* bismuth selenide (P2_1/m, #11), free holes: r2SCAN + spin-orbit coupling (remark: The undoped crystal's own electrons and holes change the coefficient by 10 μV/K or more up to 10¹⁹ per cm³ at 600 K and up to 10²⁰ at 900 K, and the second set's often at heavier doping and lower temperature too. Those values, of which some even have their sign reversed, hang on the gap, and on giving electrons and holes the same relaxation time. r2SCAN usually makes a gap too narrow. HSE06 gives these bands a gap of 0.62 eV) Seebeck coefficient (1e+18 cm⁻³ doping, 900 K) -124 μV/K, Seebeck coefficient (1e+19 cm⁻³ doping, 900 K) 78 μV/K, Seebeck coefficient (1e+20 cm⁻³ doping, 900 K) 318 μV/K, Seebeck coefficient (1e+21 cm⁻³ doping, 900 K) 146 μV/K
* Bi2Te3 (P-3m1), electrons: HSE06 + spin-orbit coupling Seebeck coefficient (1e+18 cm⁻³ doping, 900 K) -41 μV/K, Seebeck coefficient (1e+19 cm⁻³ doping, 900 K) -59 μV/K, Seebeck coefficient (1e+20 cm⁻³ doping, 900 K) -83 μV/K
* CuGaGeS4 (I-4, #82), free holes: HSE06 + spin-orbit coupling Seebeck coefficient (1e+18 cm⁻³ doping, 900 K) 798 μV/K, Seebeck coefficient (1e+19 cm⁻³ doping, 900 K) 600 μV/K, Seebeck coefficient (1e+20 cm⁻³ doping, 900 K) 402 μV/K, Seebeck coefficient (1e+21 cm⁻³ doping, 900 K) 210 μV/K
* CuAu2InO6 (C2/c, #15), free holes: HSE06 + spin-orbit coupling Seebeck coefficient (1e+18 cm⁻³ doping, 900 K) 816 μV/K, Seebeck coefficient (1e+19 cm⁻³ doping, 900 K) 619 μV/K, Seebeck coefficient (1e+20 cm⁻³ doping, 900 K) 420 μV/K, Seebeck coefficient (1e+21 cm⁻³ doping, 900 K) 221 μV/K
* LaInWO6 (P-31c, #163), electron carriers: r2SCAN + spin-orbit coupling Seebeck coefficient (1e+18 cm⁻³ doping, 900 K) -673 μV/K, Seebeck coefficient (1e+19 cm⁻³ doping, 900 K) -475 μV/K, Seebeck coefficient (1e+20 cm⁻³ doping, 900 K) -282 μV/K, Seebeck coefficient (1e+21 cm⁻³ doping, 900 K) -118 μV/K
* magnesium antimonide (P-3m1, #164), electron carriers: r2SCAN + spin-orbit coupling (remark: The undoped crystal's own electrons and holes change the coefficient by 10 μV/K or more up to 10¹⁸ per cm³ at 600 K and up to 10¹⁹ at 900 K, and the second set's often at heavier doping and lower temperature too. Those values hang on the gap, and on giving electrons and holes the same relaxation time. r2SCAN usually makes a gap too narrow. HSE06 gives these bands a gap of 0.48 eV) Seebeck coefficient (1e+18 cm⁻³ doping, 900 K) -210 μV/K, Seebeck coefficient (1e+19 cm⁻³ doping, 900 K) -382 μV/K, Seebeck coefficient (1e+20 cm⁻³ doping, 900 K) -263 μV/K, Seebeck coefficient (1e+21 cm⁻³ doping, 900 K) -101 μV/K
* Ba8HfTi7O24 (I4mm, #107), electron carriers: r2SCAN + spin-orbit coupling Seebeck coefficient (1e+18 cm⁻³ doping, 900 K) -629 μV/K, Seebeck coefficient (1e+19 cm⁻³ doping, 900 K) -430 μV/K, Seebeck coefficient (1e+20 cm⁻³ doping, 900 K) -234 μV/K, Seebeck coefficient (1e+21 cm⁻³ doping, 900 K) -78 μV/K
* tin tetraborate (Pmn2_1, #31), free holes: HSE06 + spin-orbit coupling Seebeck coefficient (1e+18 cm⁻³ doping, 900 K) 732 μV/K, Seebeck coefficient (1e+19 cm⁻³ doping, 900 K) 534 μV/K, Seebeck coefficient (1e+20 cm⁻³ doping, 900 K) 339 μV/K, Seebeck coefficient (1e+21 cm⁻³ doping, 900 K) 167 μV/K
* ZrSi2O6 (C2/c, #15), electron carriers: r2SCAN + spin-orbit coupling (remark: The electrons are so heavy that they may hop rather than move in bands, which the calculation assumes) Seebeck coefficient (1e+18 cm⁻³ doping, 900 K) -847 μV/K, Seebeck coefficient (1e+19 cm⁻³ doping, 900 K) -649 μV/K, Seebeck coefficient (1e+20 cm⁻³ doping, 900 K) -450 μV/K, Seebeck coefficient (1e+21 cm⁻³ doping, 900 K) -251 μV/K
* Sr3CaTi4O12 (C2, #5), electron carriers: r2SCAN + spin-orbit coupling Seebeck coefficient (1e+18 cm⁻³ doping, 900 K) -768 μV/K, Seebeck coefficient (1e+19 cm⁻³ doping, 900 K) -570 μV/K, Seebeck coefficient (1e+20 cm⁻³ doping, 900 K) -373 μV/K, Seebeck coefficient (1e+21 cm⁻³ doping, 900 K) -181 μV/K
* ZnAl2S4 (Fd-3m), electrons: r2SCAN + spin-orbit coupling Seebeck coefficient (1e+18 cm⁻³ doping, 900 K) -638 μV/K, Seebeck coefficient (1e+19 cm⁻³ doping, 900 K) -441 μV/K, Seebeck coefficient (1e+20 cm⁻³ doping, 900 K) -249 μV/K, Seebeck coefficient (1e+21 cm⁻³ doping, 900 K) -96 μV/K
* KPt2S3 (R-3m, #166), free holes: HSE06 + spin-orbit coupling Seebeck coefficient (1e+18 cm⁻³ doping, 900 K) 774 μV/K, Seebeck coefficient (1e+19 cm⁻³ doping, 900 K) 575 μV/K, Seebeck coefficient (1e+20 cm⁻³ doping, 900 K) 377 μV/K, Seebeck coefficient (1e+21 cm⁻³ doping, 900 K) 179 μV/K
* Ba3PtAl10O20 (C2/m, #12), free holes: r2SCAN + spin-orbit coupling Seebeck coefficient (1e+18 cm⁻³ doping, 900 K) 709 μV/K, Seebeck coefficient (1e+19 cm⁻³ doping, 900 K) 511 μV/K, Seebeck coefficient (1e+20 cm⁻³ doping, 900 K) 311 μV/K, Seebeck coefficient (1e+21 cm⁻³ doping, 900 K) 93 μV/K
* Mg2WO5 (Cmcm, #63), electron carriers: HSE06 + spin-orbit coupling Seebeck coefficient (1e+18 cm⁻³ doping, 900 K) -704 μV/K, Seebeck coefficient (1e+19 cm⁻³ doping, 900 K) -506 μV/K, Seebeck coefficient (1e+20 cm⁻³ doping, 900 K) -311 μV/K, Seebeck coefficient (1e+21 cm⁻³ doping, 900 K) -140 μV/K
* NaGaGe2O6 (C2/c, #15), electron carriers: HSE06 + spin-orbit coupling Seebeck coefficient (1e+18 cm⁻³ doping, 900 K) -499 μV/K, Seebeck coefficient (1e+19 cm⁻³ doping, 900 K) -304 μV/K, Seebeck coefficient (1e+20 cm⁻³ doping, 900 K) -129 μV/K
* BaCaAg2P2 (P-3m1, #164), free holes: r2SCAN + spin-orbit coupling (remark: The undoped crystal's own electrons and holes change the coefficient by 10 μV/K or more up to 10¹⁹ per cm³ at 600 K and up to 10¹⁹ at 900 K, and the second set's often at heavier doping and lower temperature too. Those values hang on the gap, and on giving electrons and holes the same relaxation time. r2SCAN usually makes a gap too narrow. HSE06 gives these bands a gap of 0.55 eV) Seebeck coefficient (1e+18 cm⁻³ doping, 900 K) 99 μV/K, Seebeck coefficient (1e+19 cm⁻³ doping, 900 K) 139 μV/K, Seebeck coefficient (1e+20 cm⁻³ doping, 900 K) 150 μV/K
* wulfenite (lead molybdate) (I4_1/a, #88), free holes: r2SCAN + spin-orbit coupling Seebeck coefficient (1e+18 cm⁻³ doping, 900 K) 796 μV/K, Seebeck coefficient (1e+19 cm⁻³ doping, 900 K) 597 μV/K, Seebeck coefficient (1e+20 cm⁻³ doping, 900 K) 399 μV/K, Seebeck coefficient (1e+21 cm⁻³ doping, 900 K) 200 μV/K
* silver hexafluoroantimonate (Ia-3, #206), free holes: r2SCAN + spin-orbit coupling (remark: The holes are so heavy that they may hop rather than move in bands, which the calculation assumes) Seebeck coefficient (1e+18 cm⁻³ doping, 900 K) 862 μV/K, Seebeck coefficient (1e+19 cm⁻³ doping, 900 K) 664 μV/K, Seebeck coefficient (1e+20 cm⁻³ doping, 900 K) 465 μV/K, Seebeck coefficient (1e+21 cm⁻³ doping, 900 K) 266 μV/K
* BiSiTe3 (R-3, #148), electron carriers: r2SCAN + spin-orbit coupling (remark: The undoped crystal's own electrons and holes change the coefficient by 10 μV/K or more up to 10¹⁸ per cm³ at 600 K and up to 10¹⁹ at 900 K, and the second set's often at heavier doping and lower temperature too. Those values hang on the gap, and on giving electrons and holes the same relaxation time. r2SCAN usually makes a gap too narrow. HSE06 gives these bands a gap of 0.39 eV) Seebeck coefficient (1e+18 cm⁻³ doping, 900 K) -86 μV/K, Seebeck coefficient (1e+19 cm⁻³ doping, 900 K) -224 μV/K, Seebeck coefficient (1e+20 cm⁻³ doping, 900 K) -176 μV/K, Seebeck coefficient (1e+21 cm⁻³ doping, 900 K) -62 μV/K
* AgCd2GaSe4 (Pm), holes: r2SCAN + spin-orbit coupling (remark: The undoped crystal's own electrons and holes change the coefficient by 10 μV/K or more up to 10²⁰ per cm³ at 300 K, up to 10²⁰ at 600 K and up to 10²⁰ at 900 K, and the second set's often at heavier doping and lower temperature too. Those values, of which some even have their sign reversed, hang on the gap, and on giving electrons and holes the same relaxation time. r2SCAN usually makes a gap too narrow. HSE06 gives these bands a gap of 0.02 eV) Seebeck coefficient (1e+18 cm⁻³ doping, 900 K) -13 μV/K, Seebeck coefficient (1e+19 cm⁻³ doping, 900 K) -9 μV/K, Seebeck coefficient (1e+20 cm⁻³ doping, 900 K) 30 μV/K, Seebeck coefficient (1e+21 cm⁻³ doping, 900 K) 66 μV/K
* PtF4 (Fdd2), holes: HSE06 + spin-orbit coupling (remark: The holes are so heavy that they may hop rather than move in bands, which the calculation assumes) Seebeck coefficient (1e+18 cm⁻³ doping, 900 K) 873 μV/K, Seebeck coefficient (1e+19 cm⁻³ doping, 900 K) 675 μV/K, Seebeck coefficient (1e+20 cm⁻³ doping, 900 K) 476 μV/K, Seebeck coefficient (1e+21 cm⁻³ doping, 900 K) 277 μV/K
* B2 ZrZn, electron carriers: HSE06 + spin-orbit coupling Seebeck coefficient (1e+18 cm⁻³ doping, 900 K) 21 μV/K, Seebeck coefficient (1e+19 cm⁻³ doping, 900 K) 20 μV/K, Seebeck coefficient (1e+20 cm⁻³ doping, 900 K) 14 μV/K, Seebeck coefficient (1e+21 cm⁻³ doping, 900 K) -48 μV/K
* Ag2CuSbSe4 (I-42m, #121), free holes: r2SCAN + spin-orbit coupling (remark: The undoped crystal's own electrons and holes change the coefficient by 10 μV/K or more up to 10²⁰ per cm³ at 300 K, up to 10²¹ at 600 K and up to 10²¹ at 900 K, and the second set's often at heavier doping and lower temperature too. Those values hang on the overlap, and on giving electrons and holes the same relaxation time. r2SCAN can close a real gap) Seebeck coefficient (1e+18 cm⁻³ doping, 900 K) 12 μV/K, Seebeck coefficient (1e+19 cm⁻³ doping, 900 K) 13 μV/K, Seebeck coefficient (1e+20 cm⁻³ doping, 900 K) 24 μV/K, Seebeck coefficient (1e+21 cm⁻³ doping, 900 K) 80 μV/K
* AgNbO3 (Cmcm), electrons: HSE06 + spin-orbit coupling Seebeck coefficient (1e+18 cm⁻³ doping, 900 K) -706 μV/K, Seebeck coefficient (1e+19 cm⁻³ doping, 900 K) -508 μV/K, Seebeck coefficient (1e+20 cm⁻³ doping, 900 K) -315 μV/K, Seebeck coefficient (1e+21 cm⁻³ doping, 900 K) -142 μV/K